First-principles data

| crystal | symmetry | method | conventional cell volume (Z = 4) [Å³] |
|---|---|---|---|
| chalcopyrite CuAlS2 | I-42d | WC | 290.9 |